DFT results

formula & space group & theory & result \\
\hline
Tb₃CuSnS₇ & P6₃, hexagonal & DFT-r2SCAN & vibrational entropy (50 K) 50 J/(mol K); vibrational entropy (100 K) 138 J/(mol K); vibrational entropy (200 K) 286 J/(mol K); vibrational entropy (298 K) 391 J/(mol K); vibrational entropy (600 K) 590 J/(mol K); vibrational entropy (1000 K) 742 J/(mol K) \\
ScRu₂Al & P4/mmm, tetragonal & DFT-r2SCAN & energy above hull 8 meV/atom; cohesive energy 5.68 eV/atom; states at Fermi level 0.87 per eV per atom; unenhanced Sommerfeld coefficient 8.20 mJ/(mol K²); density 7.72 g/cm³ \\
Sc₁₂IrIn₃ & P4/mmm, tetragonal & DFT-r2SCAN & energy above hull 77 meV/atom; cohesive energy 4.30 eV/atom; states at Fermi level 0.78 per eV per atom; unenhanced Sommerfeld coefficient 29.4 mJ/(mol K²); density 5.01 g/cm³; formation energy with spin-orbit coupling -0.386 eV/atom \\
CoTe (cobalt monotelluride) & I4/m, tetragonal & PBEsol+DMFT & electronic heat capacity coefficient γ 6.048 mJ/(mol K²) \\
TlNbOBr₄ & C2, monoclinic & r2SCAN+rVV10 & vibrational entropy (50 K) 63.7 J/(mol K); vibrational entropy (100 K) 135.8 J/(mol K); vibrational entropy (200 K) 233.1 J/(mol K); vibrational entropy (298 K) 296.1 J/(mol K); vibrational entropy (600 K) 413.0 J/(mol K); vibrational entropy (1000 K) 500.5 J/(mol K) \\
Ti₄IrGa & C2/m, monoclinic & DFT-r2SCAN & energy above hull 64 meV/atom; cohesive energy 5.34 eV/atom; states at Fermi level 0.65 per eV per atom; unenhanced Sommerfeld coefficient 9.18 mJ/(mol K²); density 7.97 g/cm³; formation energy with spin-orbit coupling -0.557 eV/atom \\
CaSb₃ & P-1, triclinic & r2SCAN+rVV10 & energy above hull 15 meV/atom; cohesive energy 3.18 eV/atom; states at Fermi level 0.05 per eV per atom; unenhanced Sommerfeld coefficient 0.44 mJ/(mol K²); density 5.65 g/cm³; formation energy with spin-orbit coupling -0.534 eV/atom \\
ordered Sn₀.₂₅Si₀.₇₅ & P-3m1, trigonal & DFT-PBEsol & lowest optical phonon at the zone centre (negative if imaginary) 46.93 cm⁻¹; mean linear thermal expansion coefficient at 300 K 2.596 10⁻⁶/K; thermal expansion coefficient across the c axis at 300 K 2.239 10⁻⁶/K; thermal expansion coefficient along the c axis at 300 K 3.310 10⁻⁶/K; mean Grüneisen parameter at 300 K 0.377; heat capacity at constant pressure at 300 K 21.38 J/(mol K) \\
Hf₅GaSn₃ & P6₃/mcm, hexagonal & DFT-r2SCAN & isochoric heat capacity (50 K) 89.1 J/(mol K); isochoric heat capacity (100 K) 166.5 J/(mol K); isochoric heat capacity (200 K) 207.0 J/(mol K); isochoric heat capacity (298 K) 216.0 J/(mol K); isochoric heat capacity (600 K) 222.3 J/(mol K); isochoric heat capacity (1000 K) 224.1 J/(mol K) \\
LiCuO₂ & I4₁/amd, tetragonal & r2SCAN+U+rVV10, harmonic, at constant volume & harmonic heat capacity at 298 K by r2SCAN+U 76.0 J/(mol K) \\
VFePt₂ & P4/mmm, tetragonal & DFT-r2SCAN & energy above hull 59 meV/atom; cohesive energy 5.67 eV/atom; states at Fermi level 0.56 per eV per atom; unenhanced Sommerfeld coefficient 5.32 mJ/(mol K²); density 14.79 g/cm³; formation energy with spin-orbit coupling -0.484 eV/atom \\
Fr₆Te₂S & I4/mmm, tetragonal & r2SCAN+rVV10, harmonic, at constant volume & harmonic heat capacity at 298 K by r2SCAN 222.3 J/(mol K) \\